First-principles data

| Compound | Space group | System | Functional | Remark | Result |
|---|---|---|---|---|---|
| (010)-oriented K2Li2HfSe4 surface | #12 | 4.0 Å film | PBEsol | - | conduction band minimum below the vacuum level 2.20 eV |
| bilayer with WSeS on top of ZrSe3 | - | - | r2SCAN+rVV10 with HSE06 band edges | this method failed a lab check: barrier for holes | Ev(ZrSe3) - Ev(WSeS) 0.103 eV |
| ilmenite-type ZnTiO3 | #148 | temperature: 600 | r²SCAN | - | κph ∥ c (600 K, BTE, r2SCAN) 2.79 W/m-K |
| largely disordered Ti3Pt on HfO2, interfacial oxygen 4.5 nm⁻² | - | - | r2SCAN with HSE06 band edges | a learned potential made the glass; doubtful | p-type barrier height 4.379 eV |
| TiRh2Al8 | #71 | - | r²SCAN | - | 400–700 nm absorption cross section per volume of a sphere in water in the small-particle limit 11 μm²/μm³; 700–1350 nm absorption cross section per volume of a sphere in water in the small-particle limit 4.9 μm²/μm³ |
| Na2BeGeCl6 | #146 | - | r2SCAN+rVV10 | - | average Bader volume of Na 9.4 Å³; average Bader volume of Be 2.1 Å³; average Bader volume of Ge 19.0 Å³; average Bader volume of Cl 33.8 Å³ |
| bixbyite In2O3 | - | Zn substitutional on In next to a Zr substitutional on In | HSE06 | the host may rearrange around Zn_In(+1) | complex binding energy (> 0 is attractive) for Fermi level at the host's own trapped hole's level -0.25 eV |
| ZrTi5Ru6 | #71 | - | r²SCAN | metallic, and in good metals electrons carry most of the heat | ratio of bulk modulus to shear modulus 2.01; longitudinal speed of sound 6.50 km/s; transverse sound velocity 3.56 km/s; average sound velocity 3.97 km/s; θD 480 K; minimum lattice thermal conductivity 1.3 W/m-K |
| TaRu6Al5 | #65 | - | MACE-MPA-0 (machine-learned potential) | - | polycrystalline shear modulus in the Voigt-Reuss-Hill approximation 125.8 GPa; E_Hill 316.6 GPa; Poisson's ratio (Voigt–Reuss–Hill average) 0.259; longitudinal wave velocity of the polycrystalline aggregate 6.526 km/s; transverse sound velocity vt of the polycrystalline aggregate 3.724 km/s; Debye temperature (elastic) 510.4 K |
| ZnSb2 | P21/c | - | r²SCAN | - | volumetric mass density 5.51 g cm⁻³; energy relative to competing phases -47 meV per atom; E_coh per atom 2.28 eV/atom |
| calcium ferrite-type MgAl2O4 | #62 | - | HSE06 | - | theoretical band-gap energy 7.14 eV |
| MgZr6Bi2 | #189 | - | r²SCAN | - | 400–700 nm absorption cross section per volume of a sphere in water in the small-particle limit 15 μm²/μm³; 700–1350 nm absorption cross section per volume of a sphere in water in the small-particle limit 4.3 μm²/μm³ |
| Ba3In2GeSi | #44 | - | r²SCAN | - | free-carrier plasma energy without interband screening 2.06 eV; minimum unscreened plasma energy over polarizations 0.66 eV; lowest plasmon frequency 10.19 eV; interband absorption onset energy 0.33 eV; solar energy absorption of an opaque layer 58 %; daylight transmittance of a 10 nm film 29 % |
| Ti2Zn3Al3 | #47 | - | r2SCAN, at 300 K with vibrations | - | equilibrium volume at 300 K (r2SCAN + phonons) 15.09 Å3/atom |
| Ti6NiAl2 | #189 | - | r²SCAN | - | 400–700 nm absorption cross section per volume of a sphere in water in the small-particle limit 14 μm²/μm³; 700–1350 nm absorption cross section per volume of a sphere in water in the small-particle limit 4.8 μm²/μm³ |
| HfZrTiIn | #129 | - | r²SCAN | - | principal EFG component Vzz at the In site 5.06 ×10²¹ V/m²; EFG asymmetry parameter η at the In site 0.02; magnitude of CQ(In) 94.5 MHz; highest zero-field quadrupole resonance frequency of the In nuclei 15.8 MHz |
| Ag5Al3 | #42 | - | r²SCAN | - | cell volume per atom 16.5 Å3/atom |
| AgAlGeO4 | I-4 | - | r²SCAN | - | rms thermal displacement of Ag atoms parallel to c at 298 K 0.164 angstrom; root-mean-square displacement of silver perpendicular to the c axis at 298 K 0.116 angstrom; rms thermal displacement of Al atoms parallel to c at 298 K 0.090 angstrom; root-mean-square displacement of aluminum perpendicular to the c axis at 298 K 0.082 angstrom; rms thermal displacement of Ge atoms parallel to c at 298 K 0.088 angstrom; root-mean-square displacement of germanium perpendicular to the c axis at 298 K 0.085 angstrom |
| KSeO4 | #2 | - | HISS | - | min. optical phonon freq. at Γ (imag. as negative) 63.83 cm^-1 |
| Cd2ZnTe3 | #9 | antisite Te on the Cd sublattice, site 4a at 0.0 0.25 0.5 | HSE06 | further charges may be stable | charge-state transition level (+2/+1) referenced to the VBM 0.16 eV; charge-state transition level (+2/+1) under the CBM 1.60 eV; charge-state transition level (+1/0) referenced to the VBM 0.46 eV; charge-state transition level (+1/0) under the CBM 1.30 eV; charge-state transition level (0/-2) referenced to the VBM 1.49 eV; charge-state transition level (0/-2) under the CBM 0.27 eV |
| petedunnite (CaZnSi2O6) | #15 | (11-1)-oriented surface, outermost layer CaO, subsurface SiO | r²SCAN | - | E_surf 1.12 J/m2 |
| Cs2KSn2Cl7 | I4/mmm | - | r2SCAN+rVV10 | - | ΔHf -1.75 eV/atom |
| C21H18Si | #2 | - | r2SCAN+rVV10 | - | cell volume per atom 9.8 Å3/atom |
| ordered CuTe0.5Se0.5 | #160 | - | r²SCAN | - | average Bader volume of Cu 15.2 Å³; average Bader volume of Te 32.0 Å³; average Bader volume of Se 27.1 Å³ |
| C28H26N4O8 | #2 | - | r2SCAN+rVV10 | - | ΔHf -0.28 eV/atom |
| KAu2P | I-42d | +1.5% biaxial strain in the (001) plane | MGGAC | - | hole effective mass (harmonic mean over directions) 0.384 m₀ |
| Ir4N | #221 | - | LDA | - | D(E) averaged from about 0.2 eV below to about 0.2 eV above EF 1.432 states/eV per atom |
| TlMn(BO3)2 | #2 | - | r2SCAN+U shifted to the HSE06 gap | - | long-wavelength limit of the optical refractive index n∞ 2.03; clamped-ion dielectric permittivity ε(∞) 4.12; n at 589 nm 2.10; long-wavelength birefringence 0.279; birefringence value (Δn) at λ = 589 nm 0.332; Abbe coefficient 17 |
| W2MoS6 | #156 | - | r2SCAN+rVV10 | - | cell volume per atom 18.7 Å3/atom |
| Ca3Al2Si2 | #71 | electron carriers | r2SCAN with spin–orbit coupling | The undoped crystal's own electrons and holes change the coefficient by 10 μV/K or more up to 10²¹ per cm³ at 300 K, up to 10²¹ at 600 K and up to 10²¹ at 900 K, and the second set's often at heavier doping and lower temperature too. Those values, of which some even have their sign reversed, hang on the overlap, and on giving electrons and holes the same relaxation time. r2SCAN can close a real gap. HSE06 gives these bands no gap | Seebeck coefficient S at T = 600 K and doping concentration 1e+18 cm⁻³ -2 uV/K; Seebeck coefficient S at T = 600 K and doping concentration 1e+19 cm⁻³ -2 uV/K; Seebeck coefficient S at T = 600 K and doping concentration 1e+21 cm⁻³ 0 uV/K |
| NbNi6Ga | #187 | - | SevenNet-l3i5 (machine-learned potential) | - | polycrystalline shear modulus in the Voigt-Reuss-Hill approximation 63.27 GPa; E_Hill 172.7 GPa; second-order elastic constant C11 305.5 GPa; second-order elastic constant C12 176.0 GPa; second-order elastic constant C13 154.7 GPa; second-order elastic constant C33 338.2 GPa |
| Sr2La4As3O2 | #139 | - | r2SCAN+rVV10 | - | free-carrier plasma frequency 2.51 eV; rms electron group velocity at EF 5.31 ×10⁵ m/s; λ × ρ0 45.6 ×10⁻¹⁶ Ω m²; minimum plasma frequency 0.24 eV; maximum plasma frequency 3.07 eV; resistivity × MFP along the best axis 30.5 ×10⁻¹⁶ Ω m² |